Calculated properties

r²SCAN+rVV10 gives BaS4Sb2 (space group P2_1/c) a barycentre of the filled part of the S 3p band referenced to the valence band edge Ev of -2.38 eV.
HSE06 gives the (11-20) facet of Ag3Co2Cu (space group P3m1) (slab thickness = 4.0 Å) (remark: doubtful: it includes the strain energy of another functional's geometry) a surface formation energy of 0.9 J/m^2.
r²SCAN+rVV10 gives GdBi (space group Fm-3m) an imaginary dielectric function ε2 (interband only) at 0.5 eV of 2.6, an imaginary dielectric function ε2 (interband only) at 0.75 eV of 3.0, an imaginary dielectric function ε2 (interband only) at 1 eV of 15, an imaginary dielectric function ε2 (interband only) at 1.25 eV of 17, an imaginary dielectric function ε2 (interband only) at 1.5 eV of 15 and an imaginary dielectric function ε2 (interband only) at 2 eV of 14.
r²SCAN predicts that AuPSr (space group P-6m2) has an E_form of -1.0 eV per atom.
r²SCAN+rVV10 gives Fr2AgBi (space group Cmcm) an effective electron mass in the c direction of 0.16 mₑ, a conduction-band effective mass along b of 0.17 mₑ and an electron effective mass along a of 0.17 mₑ.
HSE06 predicts that SrPbCu2As2 (space group P-3m1) (remark: without LO-TO splitting) has a highest phonon wavenumber at q = 0 (without LO–TO splitting) of 195 cm⁻¹.
HSE06 predicts that F6KOs (space group R-3) has a calculated smallest direct gap of 3.81 eV.
r²SCAN+rVV10 gives As4Sr5 (space group Cmce) an atomic volume of 30 A^3/atom.
r²SCAN predicts that amorphous W72Ti28 (remark: a learned potential made the glass; some cells are partly ordered) has a mass density of 14.7 g/cm³.
r²SCAN predicts that Al4AuPd3Sr2 (space group P-4m2) has an imaginary dielectric function ε2 (interband only) at 3 eV of 4.0 and an imaginary dielectric function ε2 (interband only) at 5 eV of 4.3.
r²SCAN+rVV10 predicts that F2H5InN2 (space group P2_1/c) has a B/G of 2.57, a longitudinal wave speed cL of 4.34 km s⁻¹, a transverse sound velocity of 2.20 km s⁻¹, an average elastic wave velocity vm of 2.46 km s⁻¹, a Debye temperature of 355 K and a minimum lattice thermal conductivity κ_min of 1.1 W/(m K).
HSE06 predicts that Cs2MgCoAg2S4 (space group C222) has a total magnetic moment per atom of 0.3 Bohr magnetons per atom.
r²SCAN predicts that AsLa6O12 (space group R-3) has an E_form of -3.2 eV per atom.
r²SCAN gives HfMgSnZn (space group Pmmm) an average Bader charge of Mg of 1.52 e, an average Bader charge of Hf of 0.80 e, an average Bader charge of Zn of -0.87 e and an average Bader charge of Sn of -1.44 e.
SevenNet-l3i5 (machine-learned potential) gives Cr incorporated on the Nb sublattice in NbW7 (space group P4/mmm) (sublattice concentration 1/4) a ΔE_sub of 0.4 eV.
BEEF-vdW gives TiTa2W (space group C2) an electronic DOS in a window of about ±0.4 eV centered on the Fermi energy of 1.171 states/eV per atom and a mixing energy relative to TiW3 and TiTa3 in the Immm structure of -34.32 meV atom⁻¹.